DFT results

formula; space group; case; functional; result
PtCoGe; P3m1, trigonal; -; PBEsol+DMFT; Sommerfeld parameter γ 7.323 mJ/(mol K²)
Mg₂PdAg; Fm3̄m, cubic; -; r2SCAN; "energy above the convex hull 7 meV per atom; cohesive energy E_c 3.06 eV per atom; density of states at the Fermi level 0.32 per eV per atom; unenhanced Sommerfeld coefficient γ 3.00 mJ/(mol K²); ρ 6.50 g/cm³"
CoNi₂Cu(112̄0) slab; R3̄m, rhombohedral; 3.7 Å thick layer; PBEsol+DMFT; Sommerfeld parameter γ 146.56 mJ/(mol K²)
Y6CoBiSb; P-6; +2% biaxial strain in the (10-10) plane; PBEsol+DMFT; Sommerfeld parameter γ 37.872 mJ/(mol K²)
TiPt; R3̄m, rhombohedral; -; PBEsol+DMFT; Sommerfeld parameter γ 7.500 mJ/(mol K²)
TaVPd₁₀; C2/m, monoclinic; -; PBEsol+DMFT; Sommerfeld parameter γ 56.26 mJ/(mol K²)
C4H2KN3O; P21/c; -; r2SCAN+rVV10; "heat capacity C_v at 50 K 41 J/(mol K); heat capacity C_v at 100 K 79 J/(mol K); heat capacity C_v at 200 K 122 J/(mol K); heat capacity C_v at 298 K 151 J/(mol K); heat capacity C_v at 600 K 201 J/(mol K); heat capacity C_v at 1000 K 232 J/(mol K)"
MnIn2TiO6; R3; -; r2SCAN+U; "heat capacity C_v at 50 K 27 J/(mol K); heat capacity C_v at 100 K 78 J/(mol K); heat capacity C_v at 200 K 157 J/(mol K); heat capacity C_v at 298 K 196 J/(mol K); heat capacity C_v at 600 K 234 J/(mol K); heat capacity C_v at 1000 K 243 J/(mol K)"